{"compound": "Fr₄OBr₂", "space_group": "I4/mmm", "method": "r2SCAN+rVV10", "V_zz at the O nucleus [×10²¹ V/m²]": 1.61, "oxygen electric field gradient (EFG) asymmetry parameter": 0.00, "O NQCC (absolute value) [MHz]": 0.994, "highest ν_NQR(O) [MHz]": 0.298, "V_zz at the Br nucleus [×10²¹ V/m²]": -3.05, "bromine electric field gradient (EFG) asymmetry parameter": 0.00}
{"compound": "P-3m1 HfS2(0001) on R-3m SnSb2Te4(0001)", "method": "r2SCAN+rVV10 with HSE06 band edges", "valence band step from SnSb₂Te₄ to HfS₂ [eV]": -1.91, "conduction band step from SnSb₂Te₄ to HfS₂ [eV]": -0.29}
{"compound": "(210)-oriented CaIn₂O₄ surface", "space_group": "Fd3̄m", "method": "r2SCAN meta-GGA", "remark": "may be polar", "surface energy γ [J/m^2]": 1.47}
{"compound": "post-perovskite NaZnF₃", "space_group": "Cmcm", "system": "for T = 300 K", "method": "r2SCAN meta-GGA", "median heat-carrier speed in the most thermally conductive direction [km s⁻¹]": 2.2, "median relaxation time of heat-carrying phonons along the highest-κ direction [ps]": 1.6}
{"compound": "Pb₃CdSe₄", "space_group": "R3̄m", "method": "DFT (PBEsol)", "calculated bandgap energy [eV]": 0.32}
{"compound": "NiRuIr₄", "space_group": "Pmmm", "method": "r2SCAN meta-GGA", "net magnetization [μB per atom]": 0.00}
{"compound": "Zr4In2N", "space_group": "I41/amd", "method": "r2SCAN meta-GGA", "ε_2^inter(3 eV)": 17, "ε_2^inter(5 eV)": 8.3}
{"compound": "hexagonal WO₃", "space_group": "P6/mmm", "system": "+1% (112̄0) biaxial strain", "method": "HSE06 hybrid DFT", "remark": "doubtful", "directionally averaged hole effective mass (harmonic mean) [m_e]": 1.788}
{"compound": "VCoGe₂", "space_group": "P4/nmm", "system": "+1% (001) biaxial strain", "method": "HISS", "DOS near E_F (about ±0.2 eV) [states/eV per atom]": 0.227}
{"compound": "SnGeO₃", "space_group": "R3̄", "system": "sheet, 2L", "method": "HISS", "effective mass of electrons [m_e]": 0.68}
{"compound": "Y₂CuFeO₆", "space_group": "P2₁/c", "method": "r2SCAN+U", "44 component of the elastic stiffness tensor in Voigt notation [GPa]": 113, "55 component of the elastic stiffness tensor in Voigt notation [GPa]": 84.3, "66 component of the elastic stiffness tensor in Voigt notation [GPa]": 89.7, "15 component of the elastic stiffness tensor in Voigt notation [GPa]": -1.4, "25 component of the elastic stiffness tensor in Voigt notation [GPa]": -2.0, "35 component of the elastic stiffness tensor in Voigt notation [GPa]": 4.1}
{"compound": "Co₄Ni₁₅Ga", "space_group": "P4/mmm", "method": "r2SCAN meta-GGA", "g(E_F) [per eV per atom]": 0.93}
{"compound": "Nb₂Zn₃Ga₃", "space_group": "Pmmm", "method": "r2SCAN meta-GGA", "remark": "metallic, and in good metals electrons carry most of the heat", "ratio of bulk modulus to shear modulus": 1.71, "longitudinal sound velocity [km s⁻¹]": 5.50, "transverse sound velocity [km s⁻¹]": 3.15, "mean sound speed [km s⁻¹]": 3.50, "T_Debye [K]": 421, "minimum lattice thermal conductivity κ_min [W m-1 K-1]": 1.1}
{"compound": "Pd₉AuZn₂", "space_group": "P4/mmm", "method": "r2SCAN meta-GGA", "unscreened Drude plasma frequency ħω_p [eV]": 4.92, "minimum unscreened plasma energy over polarizations [eV]": 4.65, "plasmonic FOM (−Re ε/Im ε) at 633 nm": 0.65, "solar absorptance α_s (opaque) [%]": 29, "daylight transmission at 10 nm thickness [%]": 26, "spectral width of the indefinite-permittivity range [eV]": 0.00}
{"compound": "Sc₂FeRh", "space_group": "P4/mmm", "method": "r2SCAN meta-GGA", "mean Fe spin magnetic moment including the spin polarization it induces [μ_B]": 1.51}
{"compound": "MgCu5Au7", "space_group": "Imm2", "method": "r2SCAN meta-GGA", "g(E_F) [per eV per atom]": 0.28}
{"compound": "PrPS", "space_group": "Pnma", "system": "for T = 300 K", "method": "r2SCAN meta-GGA", "κ_ph [W m-1 K-1]": 5.8, "κ_lat without phonon-isotope scattering [W m-1 K-1]": 5.9, "lattice thermal conductivity at a grain size of 100 nm [W m-1 K-1]": 3.8, "lattice heat diffusivity [mm²/s]": 3.5, "constant-volume volumetric heat capacity ρc_v [MJ/(m³ K)]": 1.67, "anharmonic phonon linewidth as a percentage of phonon frequency (weighted by heat capacity)": 0.95}
{"compound": "GaAs", "space_group": "P4₂/mnm", "system": "for T = 300 K", "measured": "GaAs (F-43m): thermal conductivity 0.46 W/(cm K), or 46 W/(m K) (high resistivity)", "method": "r2SCAN+rVV10", "κ_ph [W m-1 K-1]": 22, "κ_lat without phonon-isotope scattering [W m-1 K-1]": 23, "lattice thermal conductivity at a grain size of 100 nm [W m-1 K-1]": 10, "lattice heat diffusivity [mm²/s]": 14, "constant-volume volumetric heat capacity ρc_v [MJ/(m³ K)]": 1.62, "anharmonic phonon linewidth as a percentage of phonon frequency (weighted by heat capacity)": 0.65}
{"compound": "GeSi₅", "space_group": "Pmma", "method": "DD-RSH-CAM with spin-orbit coupling", "calculated bandgap energy [eV]": 0.93}
{"compound": "InBN2", "space_group": "P-4m2", "method": "PET-MAD-S 1.6 (machine-learned potential)", "formation energy from the elements [eV per atom]": -0.09}
{"compound": "ordered GeTe₀.₅Se₀.₅", "space_group": "Pm", "system": "electrons", "method": "HSE06 with spin–orbit coupling", "maximum power factor per unit relaxation time (PF/τ) for Seebeck magnitudes ≥ 100 μV/K at 600 K [×10¹⁰ W/(m K² s)]": 16, "maximum power factor per unit relaxation time (PF/τ) for Seebeck magnitudes ≥ 100 μV/K at 900 K [×10¹⁰ W/(m K² s)]": 55}
{"compound": "AgB₂S₄O₁₆", "space_group": "P1̄", "method": "r2SCAN meta-GGA", "ratio of bulk modulus to shear modulus": 1.96, "longitudinal sound velocity [km s⁻¹]": 3.81, "transverse sound velocity [km s⁻¹]": 2.10, "mean sound speed [km s⁻¹]": 2.34, "T_Debye [K]": 297, "minimum lattice thermal conductivity κ_min [W m-1 K-1]": 0.81}
{"compound": "Zn₂VO₄", "space_group": "C2/m", "method": "r2SCAN+U", "mean V spin magnetic moment including the spin polarization it induces [μ_B]": 1}
{"compound": "Y₄Mo₄O₁₁", "space_group": "Pbam", "method": "r2SCAN+U", "44 component of the elastic stiffness tensor in Voigt notation [GPa]": 42.3, "55 component of the elastic stiffness tensor in Voigt notation [GPa]": 41.0, "66 component of the elastic stiffness tensor in Voigt notation [GPa]": 64.4}